FeNiSb2Zr2 [#160] by r2SCAN → Zr RMS displacement per axis at 0 K 0.034 Å, Fe RMS displacement per axis at 0 K 0.038 Å, Ni RMS displacement per axis at 0 K 0.040 Å, Sb RMS displacement per axis at 0 K 0.032 Å